crystal & symmetry & functional & result \\
\hline
C$_{14}$H$_{13}$O$_{5}$P & P$\bar{1}$, triclinic & r2SCAN+rVV10 & hole effective mass at 10° from the normal to the ac plane 4.5 m_e; hole effective mass m$_{h}$* at 9° from [001] 10 m_e \\
K2TiI2Br4 & C2/m & r2SCAN+rVV10 & m$_{h}$* (12° from a*) 1.2 m_e; hole eff. mass (b direction) 2.4 m_e; hole effective mass m$_{h}$* at 12° from [001] 2.6 m_e \\
Fr$_{2}$RbCoF$_{6}$ & Immm, orthorhombic & r2SCAN+U & m$_{h}$* (∥ a) 4.1 m_e; c-axis hole effective mass 41 m_e \\
BaLaS$_{2}$F & P4/nmm, tetragonal & r2SCAN+rVV10 & hole effective mass in the ab plane 1.4 m_e \\
CsGeNbS5 & P-1 & r2SCAN+rVV10 & hole mass m$_{h}$ at 14° off the b-axis 2.2 m_e; m$_{h}$* (19° from a*) 3.0 m_e; hole mass 7° off the ab-plane normal 4.4 m_e \\
CrSbTe$_{3}$ & Pnma, orthorhombic & r2SCAN+rVV10 & c-axis hole effective mass 0.76 m_e; m$_{h}$* (∥ a) 0.77 m_e; hole eff. mass (b direction) 0.89 m_e \\
Ba$_{2}$ScInS$_{5}$ & Cmc2$_{1}$, orthorhombic & r2SCAN+rVV10 & hole eff. mass (b direction) 1.1 m_e; c-axis hole effective mass 2.5 m_e; m$_{h}$* (∥ a) 3.7 m_e \\
Rb$_{3}$Ta$_{3}$O$_{6}$(BO$_{3}$)$_{2}$ & P$\bar{6}$2m, hexagonal & r2SCAN & hole effective mass in the ab plane 12 m_e; c-axis hole effective mass 2.4 m_e \\
CaMg2Cl6·12H2O & R-3 & r2SCAN+rVV10 & hole effective mass in the ab plane 17 m_e; c-axis hole effective mass 50 m_e \\
C$_{12}$H$_{8}$N$_{2}$O$_{7}$S & Cc, monoclinic & r2SCAN+rVV10 & hole eff. mass (b direction) 1.9 m_e; m$_{h}$* (∥ a) 2.3 m_e \\
Ag$_{6}$VF$_{12}$ & R$\bar{3}$, rhombohedral & r2SCAN & hole effective mass in the ab plane 13 m_e; c-axis hole effective mass 44 m_e \\
Na2Mg2US6 & C2/m & r2SCAN & hole eff. mass (b direction) 0.60 m_e; hole effective mass along a direction 12° from [101] 1.9 m_e; hole effective mass along a direction 16° from [10$\bar{1}$] 7.5 m_e \\
Pr$_{2}$SmN$_{3}$ & P$\bar{3}$m1, trigonal & r2SCAN & hole effective mass in the ab plane 0.44 m_e; c-axis hole effective mass 0.47 m_e \\
purpurite (MnPO$_{4}$) & - & r2SCAN+U & hole eff. mass (b direction) 2.8 m_e; c-axis hole effective mass 2.9 m_e; m$_{h}$* (∥ a) 6.5 m_e \\
YCrPoO$_{6}$ & P$\bar{3}$1c, trigonal & r2SCAN & hole effective mass in the ab plane 2.3 m_e; c-axis hole effective mass 7.3 m_e \\
C$_{15}$H$_{11}$BrN$_{2}$O & P$\bar{1}$, triclinic & r2SCAN+rVV10 & hole effective mass at 19° from the normal to the ac plane 2.6 m_e; hole effective mass along a direction 20° from [11$\bar{1}$] 13 m_e; hole effective mass along a direction 12° from [101] 22 m_e \\
BiCmO$_{2}$Cl$_{2}$ & P4mm, tetragonal & r2SCAN & hole effective mass in the ab plane 2.5 m_e; c-axis hole effective mass 29 m_e \\
Rb$_{3}$TaH$_{8}$ & C2/c, monoclinic & r2SCAN & hole effective mass along a direction 7° from [101] 8.8 m_e; hole eff. mass (b direction) 11 m_e; hole effective mass along a direction 8° from [10$\bar{1}$] 15 m_e \\
C$_{6}$H$_{4}$HgN$_{4}$S$_{2}$ & C2/c, monoclinic & r2SCAN+rVV10 & hole eff. mass (b direction) 1.1 m_e; hole mass 10° off the ab-plane normal 3.4 m_e; m$_{h}$* (10° from a) 4.5 m_e \\
TlSnPS$_{4}$ & Pna2$_{1}$, orthorhombic & r2SCAN+rVV10 & hole eff. mass (b direction) 1.3 m_e; m$_{h}$* (∥ a) 1.3 m_e; c-axis hole effective mass 2.1 m_e \\
C$_{2}$H$_{10}$F$_{10}$N$_{2}$Np$_{2}$ & C2/c, monoclinic & r2SCAN+rVV10 & c-axis hole effective mass 9.7 m_e; hole eff. mass (b direction) 20 m_e \\
C$_{7}$H$_{7}$ClN$_{4}$ & P2$_{1}$/c, monoclinic & r2SCAN+rVV10 & hole mass 2° off the ab-plane normal 3.2 m_e; m$_{h}$* (2° from a) 16 m_e \\
Ca6N3I2Br & P-3m1 & r2SCAN & hole effective mass in the ab plane 3.6 m_e; c-axis hole effective mass 19 m_e \\
MgNiF$_{5}$ & C2/c, monoclinic & r2SCAN+U & hole effective mass m$_{h}$* at 8° from [001] 2.6 m_e; hole eff. mass (b direction) 4.9 m_e; m$_{h}$* (8° from a*) 13 m_e \\